We ran PBEsol+U on CsYMnSe3 (Cmcm) and found that its IIR of the most intense line is 414 km/mol per formula unit, its volume-normalized sum of all IR mode intensities is 6.47 km/mol per Å³, its relative contribution of the strongest band to the total infrared intensity is 35 % and its frequency of the highest optical mode at q = 0 neglecting LO–TO splitting is 254 cm^-1.